First-principles data

At the r2SCAN+rVV10 level, ordered In$_{0.5}$Al$_{0.5}$Sb (space group R3m) shows a mean Bader basin volume (In) of 26.5 Å³, a mean Bader basin volume (Al) of 11.1 Å³ and a mean Bader basin volume (Sb) of 44.8 Å³.

At the r2SCAN+rVV10 level, Pt$_2$Se$_2$ClF$_3$ (space group P1) (in the unit cell of Pt$_2$Te$_2$ClF$_3$) (remark: without LO-TO splitting) shows a highest zone-center phonon of 507 cm-1.

According to r2SCAN+rVV10, BiP (space group C2/m) has a layer spacing in the crystal of 5.54 Å and a shortest contact between layers of 3.74 Å.

According to r2SCAN, YSc$_2$Pt$_2$In$_3$ (space group Amm2) has a states at the Fermi level per eV per atom of its element (Y 4d) of 0.68, a states at the Fermi level per eV per atom of its element (Sc 3d) of 0.80, a states at the Fermi level per eV per atom of its element (Pt 5d) of 0.13, a states at the Fermi level per eV per atom of its element (In 5s) of 0.034 and a states at the Fermi level per eV per atom of its element (In 5p) of 0.43.

At the r2SCAN level, TlCr$_3$V$_2$S$_8$ (space group Cm) shows a distance to the next valence band of its spin of 0.26 eV.

At the r2SCAN level, TiSn4O10 (space group P-1) shows a calculated least direct gap of 2.63 eV and a calculated band gap with spin-orbit coupling of 2.61 eV.

According to HSE06, Rb$_3$Bi$_5$Cu$_2$S$_{10}$ (space group Pnnm) has a calculated least direct gap of 1.53 eV, a calculated band gap with spin-orbit coupling of 1.08 eV and a calculated least direct gap with spin-orbit coupling of 1.08 eV.

At the r2SCAN+rVV10 level, YF$_3$(010) grown on α-W(110) (remark: this method missed its lab check) shows an electronic permittivity of the film along the normal of 2.59.

According to PBEsol, Mg2SnPbPAs3 (space group P1) has a calculated band gap of 0.3 eV.

At the r2SCAN+rVV10 level, 119Sn Mössbauer spectroscopy of CoSnBr$_6$ (space group C2/c) shows an isomer shift against CaSnO3 or SnO2 (Sn) of 1.13 mm/s, a quadrupole splitting (Sn) of -0.02 mm/s, a field gradient Vzz (Sn) of 0.28 ×10²¹ V/m² and a field gradient's asymmetry (Sn) of 0.03.

According to r2SCAN+U, La2NiGaO6 (space group P21/c) has an electron mass (at 11° from the normal to the ab plane) of 0.96 m_e, an electron mass (along b) of 1.9 m_e and an electron mass (at 11° from a) of 6.4 m_e.

At the r2SCAN level, Co2TaAl (space group P4/mmm) shows a quadrupole coupling size (Ta) of 723 MHz, a highest NQR line (Ta) of 155 MHz, a field gradient Vzz (Al) of -1.65 ×10²¹ V/m², a field gradient's asymmetry (Al) of 0.00, a quadrupole coupling size (Al) of 5.86 MHz and a highest NQR line (Al) of 1.76 MHz.

According to r2SCAN+rVV10, InGaO$_3$(10-12) grown on Na$_2$S(110) has a work of separation of 0.95 J/m², a shortest distance across of 2.27 Å and an interface dipole of 2.34 eV.

According to r2SCAN, YSc$_2$Zr (space group C2/m) (remark: metallic, and in good metals electrons carry most of the heat) has a bulk over shear modulus of 1.84, a longitudinal sound speed of 4.65 km/s, a transverse sound speed of 2.61 km/s, a mean sound speed of 2.90 km/s, a Debye temperature of 289 K and a minimum lattice thermal conductivity of 0.62 W/(m K).

According to HSE06 with spin–orbit coupling, the GaN/In$_{0.1875}$Al$_{0.1875}$Ga$_{0.625}$N interface, pseudomorphic on GaN(0001) has an electron barrier from the first layer into the second of -0.279 eV, a calculated first layer's gap of 3.223 eV and a calculated second layer's gap of 2.895 eV.

At the r2SCAN+rVV10 with HSE06 band edges level, N vacancy in C8H14ClGaN6S2 (space group P-1) (site 2i at 0.2 0.93 0.91) shows a transition level above valence band (+1/0) of 0.64 eV and a transition level below conduction band (+1/0) of 1.63 eV.

At the r2SCAN level, Ti$_2$Ru$_3$Sb$_2$ (space group R3m) shows a highest polar longitudinal frequency of 308 cm-1.

At the r2SCAN+rVV10 shifted to the HSE06 gap level, GeHSe (space group Immm) shows a calculated onset above band gap of 0.08 eV, an onset of direct absorption at 10 per μm of 1.62 eV and an efficiency of an ideal solar cell 0.5 μm thick by direct absorption of 30.9 %.

At the r2SCAN level, SrY$_2$In$_2$ (space group P4/mbm) shows a field gradient Vzz (Sr) of 5.94 ×10²¹ V/m², a field gradient's asymmetry (Sr) of 0.00, a quadrupole coupling size (Sr) of 43.8 MHz, a highest NQR line (Sr) of 7.31 MHz, a field gradient Vzz (Y) of -4.75 ×10²¹ V/m² and a field gradient's asymmetry (Y) of 1.

At the r2SCAN level, Ta$_4$NiP (space group P4/mcc) (remark: metallic, and in good metals electrons carry most of the heat) shows an electronic thermal conductivity by Wiedemann Franz at 300 K of 13 W/(m K), a bulk over shear modulus of 1.89, a longitudinal sound speed of 5.24 km/s, a transverse sound speed of 2.91 km/s, a mean sound speed of 3.25 km/s, a Debye temperature of 388 K and a minimum lattice thermal conductivity of 0.99 W/(m K).

According to r2SCAN, Y6Zn2S (space group P21/c) has a magnetisation of 0.095 T and a spin polarisation at Fermi level of 77 %.

According to r2SCAN+U, Fe2O3 (space group Pna21) has a magnetisation with spins free to turn of 0.12 T and a lead of the lowest order, collinear or not, over parallel spins of 236 meV per magnetic atom.

At the r2SCAN level, NbCo$_4$Ga (space group F-43m) shows a Curie temperature of 953 K, a mean field temperature of 1670 K, a Curie Weiss temperature of 1670 K and a magnon bandwidth of 820 meV.

At the r2SCAN level, Ca$_2$MgN (space group R-3m) shows a width of hyperbolic range of 1.66 eV and a mean interband ε2 from 800 to 2500 nm of 1.3.